Simulation summary

compound; symmetry; method; shortest distance from O to its first shell of neighbours [Å]; longest distance from O to its first shell of neighbours [Å]
CH7N7O4; Pc, no. 7; r²SCAN+D3(BJ); 1.222; 1.244